We ran MACE-MPA-0 (machine-learned potential) on AgNa2RbO2 [I4/mmm, no. 139] (constrained to the CsNa2AgO2 lattice) and found that its B_0 is 25 GPa.
We ran PET-MAD-S 1.6+D3(BJ) (machine-learned potential) on Al2GaIn3P6 [P3m1, no. 156] (remark: without LO-TO splitting) and found that its highest-frequency Γ mode without LO–TO splitting is 462 cm⁻¹.
We ran r2SCAN+rVV10 on In2TlKTeSe3 [P4/mbm, no. 127] and found that its formation energy is -0.8 eV atom⁻¹.
We ran r2SCAN meta-GGA on Pd8Nb2Ti [C2/m, no. 12] and found that its formation energy is -0.4 eV atom⁻¹.
We ran r2SCAN+rVV10 on Au4Cu3Ag9Te6S2 [R3, no. 146] (spin-unpolarized) and found that its mass density is 9.00 g/cm^3 and its E_coh is 3.27 eV atom⁻¹.
When SnPdMg4 [C2/c, no. 15] is calculated with r2SCAN meta-GGA, the computed energy band gap is 0.0 eV.
When the (001) face of SnGaCo [Pnma, no. 62] is calculated with r2SCAN meta-GGA, the E_surf is 1.1 J m-2.
When MgZnSn2As4 [I-4] is calculated with r2SCAN+rVV10, the average linear thermal expansion coefficient at 1000 K is 5.8 ×10⁻⁶ K⁻¹ and the average linear thermal expansion coefficient at 1300 K is 5.9 ×10⁻⁶ K⁻¹.
When Im-3m W(100) on R-3c Al2O3(01-12), fit 2 is calculated with r2SCAN+rVV10 with HSE06 band edges (remark: this method failed a lab check: a barrier's change between two metals on one substrate), the barrier height Φ_Bn is 3.37 eV and the barrier height Φ_Bp is 4.82 eV. When W on Al2O3 is measured, the Schottky barrier for electrons is 3.9 eV (film, STM hot-electron injection).
We ran r2SCAN meta-GGA on ordered Mg0.25Cd0.25Zn0.5O [R3m, no. 160] (biaxially strained by +2% in the (11-20) plane) and found that its relative change in the (11-20) interplanar spacing is -1.890 %.
We ran r2SCAN+rVV10 on Y3Te2Se2 [C2/m, no. 12] and found that its C46 is -2.6 GPa.
When NbHf4N4 [I4/m, no. 87] is calculated with r2SCAN meta-GGA, the C11 is 476 GPa, the C12 is 177 GPa, the C13 is 121 GPa, the C33 is 498 GPa, the C44 is 132 GPa and the C66 is 160 GPa.